First-principles data

Compound & Symmetry & Case & Method & Remark & Result \\
\hline
Ba7In(BO3)6 & #148 & - & hybrid DFT (HSE06) & - & computed spin-resolved band gap (one channel) 5.88 eV \\
cubic ScS(100)/cubic ScAs(100) & - & - & r2SCAN+rVV10 & - & interface separation energy 0.772 J/m^2; shortest nearest-neighbour distance across the interface 2.86 Å; work function difference (ScS minus ScAs) -1.50 eV \\
RuCo2Ni2Si10 & #139 & - & rVV10 & doubtful: it includes the strain energy of another functional's geometry & enthalpy of formation -0.27 eV atom⁻¹ \\
Au3NbTe4 & #42 & - & r2SCAN+rVV10 & - & enthalpy of formation -0.17 eV atom⁻¹ \\
MgPd5S & P4/mmm & - & DFT (r2SCAN) & - & 450 nm reflectance 53 %; 550 nm reflectance 58 %; 633 nm reflectance 65 %; 650 nm reflectance 67 % \\
Ga2SiSe & #122 & silicon vacancy, Δμ at the growth limit of lowest defect ΔH_f & r2SCAN with HSE06 band edges & further charges may be stable & energy of defect formation with the Fermi level at the gap centre 1.77 eV \\
HfZr2C3 & #164 & - & DFT (r2SCAN) & - & average QTAIM charge of Hf 2.06 e; average QTAIM charge of Zr 2.00 e; average QTAIM charge of C -2.02 e \\
Sc5Si2Sb & #140 & - & DFT (r2SCAN) & - & single-crystal elastic constant C11 167 GPa; single-crystal elastic constant C12 30.9 GPa; single-crystal elastic constant C13 64.8 GPa; single-crystal elastic constant C33 118 GPa; single-crystal elastic constant C44 61.0 GPa; single-crystal elastic constant C66 46.8 GPa \\
amorphous TeO2 & - & interstitial Li, mean over sites, Fermi level at the valence band's top, against bcc Li & DFT (r2SCAN) & the same calculation in HSE06 failed its lab check; a learned potential made the glass & formation energy in charge state +1 -3.99 eV; formation energy in charge state 0 -1.65 eV \\
TiVFeCo & #216 & (001) in-plane biaxial strain of +1.6% & MACE-MPA-0 (machine-learned potential) & - & strain energy per atom 3.149 meV/atom; average in-plane stress (tensile positive) 2.691 GPa \\
Ag2CdGeS4 & #33 & - & r2SCAN with spin–orbit coupling & - & intrinsic Seebeck coefficient along the a axis at 900 K -626 uV/K; intrinsic b-axis thermopower at 900 K -626 uV/K; intrinsic S_cc(900 K) -636 uV/K \\
indium(III) phosphate (InPO4) & #141 & - & DFT (r2SCAN) & - & effective mass of holes in the a–b plane 2.7 m₀; hole effective mass along [001] 7.8 m₀ \\
La6ZnSi2 & Immm & - & DFT (r2SCAN) & - & 450 nm reflectance 54 %; 550 nm reflectance 60 %; 633 nm reflectance 58 %; 650 nm reflectance 58 % \\
AgCuAl2S4 & #121 & copper vacancy, Δμ at the growth limit of lowest defect ΔH_f & r2SCAN with HSE06 band edges & - & energy of defect formation with the Fermi level at the gap centre -0.49 eV \\
YAl3N4 & #8 & - & DFT (r2SCAN) & - & hydrostatic pressure coefficient of the energy gap 23.9 meV/GPa; computed slope of E_g versus the natural logarithm of volume -4.02 eV; computed rate of change of the minimum vertical gap with the natural logarithm of volume -6.01 eV; bulk modulus under hydrostatic loading 168 GPa \\
Ta0.74Ti0.26Ox glass & - & - & DFT (r2SCAN) & a learned potential made the glass & static dielectric constant 21.631 \\
MnFeCrSe4 & #91 & - & DFT (r2SCAN) & - & electronic density of states at the Fermi level N(E_F) 0.062 per eV per atom \\
In2Al3As2Sb3 & #160 & - & mBEEF & - & enthalpy of formation -0.31 eV atom⁻¹ \\
perovskite SmTiO3 & - & - & r2SCAN+U & - & one-dimensional rms displacement of Sm atoms at 298 K 0.069 Å; one-dimensional rms displacement of Ti atoms at 298 K 0.060 Å; one-dimensional rms displacement of O atoms at 298 K 0.079 Å \\
arsenic-selenium-sulfur glass (40 at.% As, 10 at.% Se and 50 at.% S) & - & - & r2SCAN+rVV10 & a learned potential made the glass & mean Born effective charge of arsenic 1.90 e; mean Born effective charge of sulfur -1.31 e; mean Born effective charge of selenium -1.03 e \\
Mg2ZnC3N6 & #12 & - & DFT (r2SCAN) & - & mean interatomic distance between magnesium and its 6 nearest neighbouring atoms 2.191 Å; mean interatomic distance between zinc and its 6 nearest neighbouring atoms 2.187 Å \\
PdGa2S4 & #12 & same cell size and shape as FeGa2S4 & rVV10 & - & DOS within ~0.2 eV of E_F 0.515 states/eV per atom \\
amorphous Zr78Si22 oxide & - & - & r2SCAN+rVV10 & a learned potential made the glass & density ρ 4.811 g/cc; modulus of elasticity in tension 122.451 GPa; average cation coordination number 5.850; mean bond distance 2.052 Å; energy of formation -3.490 eV atom⁻¹ \\
Bi2TiO5 & Cmc21 & electrons & HSE06 with spin–orbit coupling & - & S at carrier concentration 1e+18 cm⁻³ and T = 600 K -540 uV/K; S at carrier concentration 1e+19 cm⁻³ and T = 600 K -344 uV/K; S at carrier concentration 1e+20 cm⁻³ and T = 600 K -164 uV/K; S at carrier concentration 1e+21 cm⁻³ and T = 600 K -39 uV/K \\